First-principles data

Calculations on B2NP (Pmc21) with DFT (PBEsol) yield a density of 3.223 g/cm³, a mean distance to the nearest neighbour of 1.690 Å, a mean distance from N to its 4 nearest neighbours of 1.641 Å and a mean distance from P to its 4 nearest neighbours of 1.923 Å.
Calculations on Fe3Li5O8 (F222) with r²SCAN+U yield a density of 3.96 g/cm³, an energy above competing phases of 21 meV/atom and a states at Fermi level of 0.08 per eV per atom.
Measurements on O2Zr (P21/c) find a cohesive energy of 7.59 eV per atom (atomization enthalpy at 298 K, from measured heats, thermochemical cycle). Measurements on O2Zr (phase not stated) find a density of 5.68 g/cm³ (powder, 298 K). Calculations on rutile-type O2Zr with DFT (r2SCAN) yield a density of 5.30 g/cm³, an energy above competing phases of 62 meV/atom and a cohesive energy of 7.47 eV/atom.
Measurements on FLi (Fm-3m) find a cohesive energy of 854.33 kJ/mol (standard enthalpy of atomisation at 298 K). Measurements on FLi (rock-salt, Fm-3m) find a density of 2.6 g/cm³. Calculations on zincblende FLi with DFT (r2SCAN) yield a density of 2.18 g/cm³ and a cohesive energy of 4.36 eV/atom.
With DFT (PBEsol), we obtain for GeHfSiZr (P4/mmm) a density of 8.012 g/cm³, a mean distance to the nearest neighbour of 2.677 Å, a lattice constant a of 3.787 Å, a lattice constant c of 5.353 Å and a mean distance from the Ge site to its 6 nearest neighbours of 2.677 Å.
With r²SCAN+rVV10, we obtain for BNbS (P-6m2) a density of 5.08 g/cm³, a cohesive energy of 6.45 eV/atom and a states at Fermi level of 0.10 per eV per atom.
Calculations on Pt2NiAl (P4/mmm) with DFT (r2SCAN) yield a density of 14.59 g/cm³, an energy above competing phases of -31 meV/atom, a cohesive energy of 5.61 eV/atom and a states at Fermi level of 0.42 per eV per atom.
As measured, BrK (Fm-3m) has a density of 2.75 g/cm³ (cubic, specific gravity) and a cohesive energy of 3.08 eV per atom (NaCl type). Calculations on rocksalt BrK (Fm-3m) with r²SCAN+rVV10 yield a density of 2.83 g/cm³ and a cohesive energy of 3.18 eV/atom.
With r²SCAN+U+rVV10, we obtain for FO5V3 (Pm) a density of 4.59 g/cm³ and an energy above competing phases of -9 meV/atom.
With DFT (r2SCAN), we obtain for CuPSr (P63/mmc) a density of 4.87 g/cm³, an energy above competing phases of -124 meV/atom, a cohesive energy of 3.98 eV/atom and a states at Fermi level of 0.05 per eV per atom.
With DFT (r2SCAN), we obtain for Al2LaPt2 (I4/mmm) a density of 9.83 g/cm³, an energy above competing phases of -33 meV/atom, a cohesive energy of 5.70 eV/atom and a states at Fermi level of 0.62 per eV per atom.
Calculations on CaFe6Ga6 (Immm) with DFT (r2SCAN) yield a density of 7.03 g/cm³, a cohesive energy of 3.82 eV/atom and a states at Fermi level of 0.537 per eV per atom.
Calculations on BaO6RaSn2 (P4/mmm) with DFT (r2SCAN) yield a density of 8.06 g/cm³, an energy above competing phases of 0 meV/atom and a cohesive energy of 5.12 eV/atom.
With DFT (r2SCAN), we obtain for ScTeCl (Pmmn) a density of 3.84 g/cm³, an energy above competing phases of 36 meV/atom and a cohesive energy of 4.38 eV/atom.
Calculations on Ba2LaO6Ta (C2/m) with DFT (r2SCAN) yield a density of 7.08 g/cm³, an energy above competing phases of -31 meV/atom and a cohesive energy of 6.68 eV/atom.
Calculations on Sn2Ti3V3 (R32) with DFT (r2SCAN) yield a density of 6.55 g/cm³, a cohesive energy of 4.54 eV/atom and a states at Fermi level of 0.95 per eV per atom.
With DFT (PBE), we obtain for Sc8Ru4Rh3 (Pm-3m) a density of 6.74 g/cm³, an energy above competing phases of 16 meV/atom, a cohesive energy of 5.84 eV/atom and a states at Fermi level of 0.49 per eV per atom.
Calculations on P2ScTi (R-3m) with r²SCAN+rVV10 yield a density of 3.82 g/cm³, an energy above competing phases of 52 meV/atom, a cohesive energy of 5.53 eV/atom and a states at Fermi level of 0.54 per eV per atom.
Calculations on Cu2MgSnS4 (Pmn21) with DFT (r2SCAN) yield a density of 4.01 g/cm³, an energy above competing phases of 22 meV/atom and a cohesive energy of 3.80 eV/atom.
With DFT (r2SCAN), we obtain for YMnOs (Imma) a density of 10.22 g/cm³, a cohesive energy of 5.44 eV/atom and a states at Fermi level of 0.65 per eV per atom.
Calculations on CsCl-type InLa with DFT (r2SCAN) yield a density of 6.79 g/cm³ and a states at Fermi level of 0.43 per eV per atom.
With r²SCAN+rVV10, we obtain for Pb2(CO3)I2 (P21/c) a density of 6.87 g/cm³, an energy above competing phases of 5 meV/atom and a cohesive energy of 4.40 eV/atom.
As measured, AlKMo2O8 (P-3m1) has a density of 3.4 g/cm³ (X-ray density). Calculations on AlKMo2O8 (P-3m1) with DFT (r2SCAN) yield a density of 3.42 g/cm³, an energy above competing phases of -15 meV/atom and a cohesive energy of 5.64 eV/atom.
Calculations on Zn3CdSe4 (Cm) with DFT (PBEsol) yield a density of 5.446 g/cm³, a mean distance to the nearest neighbour of 2.465 Å, a lattice constant a of 15.07 Å, a lattice constant b of 4.052 Å, a lattice constant c of 7.039 Å and a β of the conventional cell of 117.7 °.